Within r2SCAN+rVV10 with HSE06 band edges, a substitutional sulfur impurity at the oxygen site in ZnC₆H₂O₄N₂·2H₂O [No. 2] (Wyckoff position 2i (0.34, 0.63, 0.32)) is found to have a zero-phonon line (ZPL) for electron capture at q = +1 of 2.47 eV, a dFC (electron capture, initial charge state +1) of 0.86 eV, a ⟨ħω⟩ (e⁻ capture, initial q = +1) of 81 meV, a HR factor S, lower limit (e⁻ capture, charge state +1) of 10.6, a classical barrier for electron capture by multiphonon emission at a center of charge +1 of 0.75 eV and a PL peak position for radiative electron capture by the +1 charge state of 1.61 eV.
An oxygen vacancy in y-Y₂Si₂O₇ (Wyck. 4f, x/a = 0.33, y/b = 0.08, z/c = 0.59) was studied in r2SCAN with HSE06 band edges (remark: further charges may be stable), where its zero-phonon transition energy for hole capture by the q = +1 defect equals 3.61 eV, its reorganization energy for hole capture by the q = +1 defect equals 3.06 eV, its mean phonon energy of the q → q + 1 hole-capture transition with q = +1 equals 40 meV, its lower-bound Huang-Rhys factor for capture of a hole by the defect with charge +1 equals 76.3 and its classical hole capture barrier (q = +1) equals 0.02 eV.
A substitutional zirconium impurity at the lanthanum site in La₆MoO₁₂ [No. 148] was studied in r2SCAN with HSE06 band edges (remark: further charges may be stable), where its zero-phonon transition energy for hole capture by the q = 0 defect equals 2.70 eV, its reorganization energy for hole capture by the q = 0 defect equals 0.92 eV, its mean phonon energy of the q → q + 1 hole-capture transition with q = 0 equals 65 meV, its lower-bound Huang-Rhys factor for capture of a hole by the defect with charge 0 equals 14.1, its classical hole capture barrier (q = 0) equals 0.87 eV and its PL band maximum ħω_max for radiative capture of a VBM hole in charge state 0 equals 1.78 eV.
Within r2SCAN with HSE06 band edges, a substitutional europium impurity at the calcium site in Sr₂CaO₃ [No. 164] is found to have a zero-phonon transition energy for hole capture by the q = 0 defect of 3.12 eV, a reorganization energy for hole capture by the q = 0 defect of 0.96 eV, a mean phonon energy of the q → q + 1 hole-capture transition with q = 0 of 50 meV, a lower-bound Huang-Rhys factor for capture of a hole by the defect with charge 0 of 19.1, a classical hole capture barrier (q = 0) of 1.20 eV and a PL band maximum ħω_max for radiative capture of a VBM hole in charge state 0 of 2.15 eV.
Within r2SCAN+rVV10 with HSE06 band edges, a substitutional phosphorus impurity at the selenium site in Ge₄Se₉ [No. 29] (Wyckoff site 4a, x = 0.18, y = 0.54, z = 0.81) is found to have a zero-phonon line (ZPL) for electron capture at q = 0 of 1.39 eV, a dFC (electron capture, initial charge state 0) of 0.59 eV, a ⟨ħω⟩ (e⁻ capture, initial q = 0) of 22 meV, a HR factor S, lower limit (e⁻ capture, charge state 0) of 26.5, a classical barrier for electron capture by multiphonon emission at a center of charge 0 of 0.28 eV and a PL peak position for radiative electron capture by the 0 charge state of 0.81 eV.
Within r2SCAN+rVV10 with HSE06 band edges, hydrogen in an interstitial position in AlPS₄ [No. 112] (remark: further charges may be stable) is found to have a zero-phonon transition energy for hole capture by the q = -1 defect of 1.91 eV, a reorganization energy for hole capture by the q = -1 defect of 0.70 eV, a PL band maximum ħω_max for radiative capture of a VBM hole in charge state -1 of 1.21 eV and an emission bandwidth at 300 K for hole capture by a center of charge -1 of 0.49 eV.
Ba on Au's site in Au3NbTe4 [P-43m] was studied in r2SCAN+rVV10 with HSE06 band edges (remark: further charges may be stable), where its zero-phonon transition energy for hole capture by the q = 0 defect equals 0.96 eV, its reorganization energy for hole capture by the q = 0 defect equals 0.09 eV, its PL band maximum ħω_max for radiative capture of a VBM hole in charge state 0 equals 0.87 eV and its emission bandwidth at 300 K for hole capture by a center of charge 0 equals 0.16 eV.
A zinc-on-sulfur antisite defect in Zn₃P₂S₈ [No. 118] (Wyckoff position 8i (0.02, 0.75, 0.86)) was studied in r2SCAN with HSE06 band edges, where its zero-phonon transition energy for hole capture by the q = 0 defect equals 2.15 eV, its reorganization energy for hole capture by the q = 0 defect equals 1.39 eV, its PL band maximum ħω_max for radiative capture of a VBM hole in charge state 0 equals 0.76 eV and its emission bandwidth at 300 K for hole capture by a center of charge 0 equals 0.64 eV.
A substitutional chlorine impurity at the oxygen site in Sr₂GeO₄ [No. 70] was studied in r2SCAN with HSE06 band edges, where its zero-phonon transition energy for hole capture by the q = -1 defect equals 3.88 eV, its reorganization energy for hole capture by the q = -1 defect equals 1.29 eV, its mean phonon energy of the q → q + 1 hole-capture transition with q = -1 equals 56 meV, its lower-bound Huang-Rhys factor for capture of a hole by the defect with charge -1 equals 23.0, its classical hole capture barrier (q = -1) equals 1.30 eV and its PL band maximum ħω_max for radiative capture of a VBM hole in charge state -1 equals 2.59 eV.
Within r2SCAN+rVV10 with HSE06 band edges, a substitutional fluorine impurity at the oxygen site in C₂H₁₀As₂N₂O₄ [No. 15] (site (0.16, 0.5, 0.52), multiplicity 8, Wyckoff letter f) is found to have a zero-phonon transition energy for hole capture by the q = 0 defect of 2.39 eV, a reorganization energy for hole capture by the q = 0 defect of 1.85 eV, a mean phonon energy of the q → q + 1 hole-capture transition with q = 0 of 53 meV, a lower-bound Huang-Rhys factor for capture of a hole by the defect with charge 0 of 34.9 and a classical hole capture barrier (q = 0) of 0.04 eV.
A substitutional lanthanum impurity at the barium site in Ba₃SnTeS₄ [No. 63] (4c (0, 0.05, 0.25)) was studied in r2SCAN+rVV10 with HSE06 band edges, where its zero-phonon transition energy for hole capture by the q = -1 defect equals 1.65 eV, its reorganization energy for hole capture by the q = -1 defect equals 0.73 eV, its mean phonon energy of the q → q + 1 hole-capture transition with q = -1 equals 26 meV, its lower-bound Huang-Rhys factor for capture of a hole by the defect with charge -1 equals 27.7, its classical hole capture barrier (q = -1) equals 0.29 eV and its PL band maximum ħω_max for radiative capture of a VBM hole in charge state -1 equals 0.92 eV.
Within DD-RSH-CAM, interstitial Ni in wurtzite AlN [P63mc] is found to have a zero-phonon transition energy for hole capture by the q = +1 defect of 3.31 eV, a reorganization energy for hole capture by the q = +1 defect of 1.09 eV, a mean phonon energy of the q → q + 1 hole-capture transition with q = +1 of 79 meV, a lower-bound Huang-Rhys factor for capture of a hole by the defect with charge +1 of 13.7, a classical hole capture barrier (q = +1) of 1.14 eV and a PL band maximum ħω_max for radiative capture of a VBM hole in charge state +1 of 2.23 eV.
Within r2SCAN with HSE06 band edges, W on Sr's site in Ba2SrWO6 [C2/m] (remark: further charges may be stable) is found to have a zero-phonon line (ZPL) for electron capture at q = +5 of 3.44 eV, a dFC (electron capture, initial charge state +5) of 0.37 eV, a ⟨ħω⟩ (e⁻ capture, initial q = +5) of 58 meV, a HR factor S, lower limit (e⁻ capture, charge state +5) of 6.4 and a PL peak position for radiative electron capture by the +5 charge state of 3.06 eV.
A substitutional cerium impurity at the gallium site in cubic GaAs was studied in r2SCAN with HSE06 band edges, where its zero-phonon line (ZPL) for electron capture at q = +1 equals 1.09 eV, its dFC (electron capture, initial charge state +1) equals 0.25 eV, its ⟨ħω⟩ (e⁻ capture, initial q = +1) equals 15 meV, its HR factor S, lower limit (e⁻ capture, charge state +1) equals 16.7, its classical barrier for electron capture by multiphonon emission at a center of charge +1 equals 0.73 eV and its PL peak position for radiative electron capture by the +1 charge state equals 0.84 eV.
A substitutional fluorine impurity at the oxygen site in Bi₆MgO₈(SO₄)₂ [No. 5] (site 2b, x/a = 0, y/b = 0.28, z/c = 0.5) was studied in r2SCAN with HSE06 band edges, where its zero-phonon transition energy for hole capture by the q = 0 defect equals 3.66 eV, its reorganization energy for hole capture by the q = 0 defect equals 1.39 eV, its mean phonon energy of the q → q + 1 hole-capture transition with q = 0 equals 42 meV, its lower-bound Huang-Rhys factor for capture of a hole by the defect with charge 0 equals 33.2, its classical hole capture barrier (q = 0) equals 0.92 eV and its PL band maximum ħω_max for radiative capture of a VBM hole in charge state 0 equals 2.26 eV.
V on Mg's site in MgCd3S4 [P-43m] was studied in r2SCAN+rVV10 with HSE06 band edges, where its zero-phonon transition energy for hole capture by the q = 0 defect equals 2.14 eV, its reorganization energy for hole capture by the q = 0 defect equals 0.45 eV, its mean phonon energy of the q → q + 1 hole-capture transition with q = 0 equals 33 meV, its lower-bound Huang-Rhys factor for capture of a hole by the defect with charge 0 equals 13.8, its classical hole capture barrier (q = 0) equals 1.57 eV and its PL band maximum ħω_max for radiative capture of a VBM hole in charge state 0 equals 1.69 eV.
A substitutional fluorine impurity at the oxygen site in xenotime YPO₄ was studied in r2SCAN with HSE06 band edges, where its zero-phonon transition energy for hole capture by the q = -1 defect equals 4.43 eV, its reorganization energy for hole capture by the q = -1 defect equals 2.08 eV, its mean phonon energy of the q → q + 1 hole-capture transition with q = -1 equals 69 meV, its classical hole capture barrier (q = -1) equals 0.67 eV, its PL band maximum ħω_max for radiative capture of a VBM hole in charge state -1 equals 2.35 eV and its emission bandwidth at 300 K for hole capture by a center of charge -1 equals 0.96 eV.
Within r2SCAN with HSE06 band edges, a substitutional aluminum impurity at the silicon site in H-type La₂Si₂O₇ [No. 2] (Wyckoff position 2i (0.16, 0.19, 0.41)) is found to have a zero-phonon line (ZPL) for electron capture at q = 0 of 5.45 eV, a dFC (electron capture, initial charge state 0) of 1.29 eV, a ⟨ħω⟩ (e⁻ capture, initial q = 0) of 56 meV, a HR factor S, lower limit (e⁻ capture, charge state 0) of 22.9, a classical barrier for electron capture by multiphonon emission at a center of charge 0 of 3.35 eV and a PL peak position for radiative electron capture by the 0 charge state of 4.16 eV.
Within r2SCAN with HSE06 band edges, a substitutional phosphorus impurity at the chromium site in MgCrO₄ [No. 63] (remark: further charges may be stable) is found to have a zero-phonon line (ZPL) for electron capture at q = 0 of 1.80 eV, a dFC (electron capture, initial charge state 0) of 0.76 eV, a ⟨ħω⟩ (e⁻ capture, initial q = 0) of 80 meV, a HR factor S, lower limit (e⁻ capture, charge state 0) of 9.5, a classical barrier for electron capture by multiphonon emission at a center of charge 0 of 0.35 eV and a PL peak position for radiative electron capture by the 0 charge state of 1.03 eV.
Within r2SCAN with HSE06 band edges, an oxygen vacancy in Bi₃ScO₆ [No. 148] (site (0.05, 0.2, 0.39), multiplicity 18, Wyckoff letter f) (remark: further charges may be stable) is found to have a zero-phonon transition energy for hole capture by the q = 0 defect of 1.96 eV, a reorganization energy for hole capture by the q = 0 defect of 0.68 eV, a mean phonon energy of the q → q + 1 hole-capture transition with q = 0 of 43 meV, a lower-bound Huang-Rhys factor for capture of a hole by the defect with charge 0 of 15.9, a classical hole capture barrier (q = 0) of 0.61 eV and a PL band maximum ħω_max for radiative capture of a VBM hole in charge state 0 of 1.29 eV.
Within r2SCAN+rVV10 with HSE06 band edges, a substitutional nitrogen impurity at the oxygen site in Hg₂GeO₄ [No. 70] is found to have a zero-phonon transition energy for hole capture by the q = -1 defect of 1.72 eV, a reorganization energy for hole capture by the q = -1 defect of 0.52 eV, a mean phonon energy of the q → q + 1 hole-capture transition with q = -1 of 47 meV, a lower-bound Huang-Rhys factor for capture of a hole by the defect with charge -1 of 11.1, a classical hole capture barrier (q = -1) of 0.69 eV and a PL band maximum ħω_max for radiative capture of a VBM hole in charge state -1 of 1.20 eV.
Within r2SCAN+rVV10 with HSE06 band edges, an iodine vacancy in PtI₃ [No. 15] (site (0.13, 0.43, 0.14), multiplicity 8, Wyckoff letter f) is found to have a zero-phonon transition energy for hole capture by the q = -1 defect of 0.81 eV, a reorganization energy for hole capture by the q = -1 defect of 0.29 eV, a mean phonon energy of the q → q + 1 hole-capture transition with q = -1 of 7 meV, a lower-bound Huang-Rhys factor for capture of a hole by the defect with charge -1 of 41.1, a classical hole capture barrier (q = -1) of 0.23 eV and a PL band maximum ħω_max for radiative capture of a VBM hole in charge state -1 of 0.52 eV.
Within r2SCAN with HSE06 band edges, As on S's site in SrS3 [P-421m] (site 2c at 0 0.5 0.19) (remark: further charges may be stable) is found to have a zero-phonon transition energy for hole capture by the q = -1 defect of 1.32 eV, a reorganization energy for hole capture by the q = -1 defect of 0.46 eV, a mean phonon energy of the q → q + 1 hole-capture transition with q = -1 of 26 meV, a lower-bound Huang-Rhys factor for capture of a hole by the defect with charge -1 of 17.2, a classical hole capture barrier (q = -1) of 0.41 eV and a PL band maximum ħω_max for radiative capture of a VBM hole in charge state -1 of 0.87 eV.
A silicon vacancy in BeZnSi₂As₄ [No. 82] (site 2b, x/a = 0, y/b = 0, z/c = 0.5) was studied in r2SCAN with HSE06 band edges (remark: further charges may be stable), where its zero-phonon transition energy for hole capture by the q = -2 defect equals 0.96 eV, its reorganization energy for hole capture by the q = -2 defect equals 0.15 eV, its mean phonon energy of the q → q + 1 hole-capture transition with q = -2 equals 34 meV, its lower-bound Huang-Rhys factor for capture of a hole by the defect with charge -2 equals 4.4, its classical hole capture barrier (q = -2) equals 1.09 eV and its PL band maximum ħω_max for radiative capture of a VBM hole in charge state -2 equals 0.81 eV.
Y on Rb's site in Rb2YScTe4 [P2/m] (site 1e at 0.5 0.5 0) was studied in r2SCAN+rVV10 with HSE06 band edges, where its zero-phonon transition energy for hole capture by the q = +1 defect equals 1.14 eV, its reorganization energy for hole capture by the q = +1 defect equals 0.18 eV, its PL band maximum ħω_max for radiative capture of a VBM hole in charge state +1 equals 0.96 eV and its emission bandwidth at 300 K for hole capture by a center of charge +1 equals 0.23 eV.
Within r2SCAN with HSE06 band edges, a boron vacancy in wurtzite BP [No. 186] (remark: further charges may be stable) is found to have a zero-phonon line (ZPL) for electron capture at q = 0 of 0.89 eV, a dFC (electron capture, initial charge state 0) of 0.15 eV, a ⟨ħω⟩ (e⁻ capture, initial q = 0) of 52 meV, a HR factor S, lower limit (e⁻ capture, charge state 0) of 2.8, a classical barrier for electron capture by multiphonon emission at a center of charge 0 of 0.93 eV and a PL peak position for radiative electron capture by the 0 charge state of 0.74 eV.
Within r2SCAN with HSE06 band edges, Tm on Ti's site in Tm2Ti2O7 [Fd-3m] is found to have a zero-phonon line (ZPL) for electron capture at q = 0 of 3.53 eV, a dFC (electron capture, initial charge state 0) of 1.03 eV, a ⟨ħω⟩ (e⁻ capture, initial q = 0) of 57 meV, a HR factor S, lower limit (e⁻ capture, charge state 0) of 17.9 and a PL peak position for radiative electron capture by the 0 charge state of 2.50 eV.
Within hybrid DFT (HSE06), copper in an interstitial position in monoclinic ZrO₂ [No. 14] (remark: further charges may be stable) is found to have a zero-phonon line (ZPL) for electron capture at q = +2 of 2.79 eV, a dFC (electron capture, initial charge state +2) of 1.50 eV, a ⟨ħω⟩ (e⁻ capture, initial q = +2) of 61 meV, a classical barrier for electron capture by multiphonon emission at a center of charge +2 of 0.28 eV, a PL peak position for radiative electron capture by the +2 charge state of 1.29 eV and an emission linewidth at 300 K for electron capture by the +2 charge state of 0.78 eV.
Si vacancy in ZnSiAsP [I212121] was studied in r2SCAN with HSE06 band edges (remark: further charges may be stable), where its zero-phonon transition energy for hole capture by the q = -2 defect equals 1.11 eV, its reorganization energy for hole capture by the q = -2 defect equals 0.12 eV, its mean phonon energy of the q → q + 1 hole-capture transition with q = -2 equals 26 meV, its lower-bound Huang-Rhys factor for capture of a hole by the defect with charge -2 equals 4.6, its classical hole capture barrier (q = -2) equals 2.04 eV and its PL band maximum ħω_max for radiative capture of a VBM hole in charge state -2 equals 0.99 eV.
Within r2SCAN with HSE06 band edges, interstitial Ca in CaB4O7 [Pmn21] (remark: further charges may be stable) is found to have a zero-phonon transition energy for hole capture by the q = +1 defect of 5.95 eV, a reorganization energy for hole capture by the q = +1 defect of 1.10 eV, a mean phonon energy of the q → q + 1 hole-capture transition with q = +1 of 88 meV, a PL band maximum ħω_max for radiative capture of a VBM hole in charge state +1 of 4.86 eV and an emission bandwidth at 300 K for hole capture by a center of charge +1 of 0.75 eV.
Within r2SCAN+rVV10 with HSE06 band edges, Zn vacancy in MgZnSe2 [Pna21] (remark: further charges may be stable) is found to have a zero-phonon line (ZPL) for electron capture at q = -1 of 1.58 eV, a dFC (electron capture, initial charge state -1) of 0.47 eV, a ⟨ħω⟩ (e⁻ capture, initial q = -1) of 27 meV, a HR factor S, lower limit (e⁻ capture, charge state -1) of 17.6, a classical barrier for electron capture by multiphonon emission at a center of charge -1 of 0.67 eV and a PL peak position for radiative electron capture by the -1 charge state of 1.12 eV.
Within r2SCAN+rVV10 with HSE06 band edges, a substitutional fluorine impurity at the oxygen site in C₁₅H₁₀Cl₂O [No. 2] (remark: further charges may be stable) is found to have a zero-phonon line (ZPL) for electron capture at q = +1 of 1.90 eV, a dFC (electron capture, initial charge state +1) of 0.14 eV, a ⟨ħω⟩ (e⁻ capture, initial q = +1) of 81 meV, a PL peak position for radiative electron capture by the +1 charge state of 1.76 eV and an emission linewidth at 300 K for electron capture by the +1 charge state of 0.26 eV.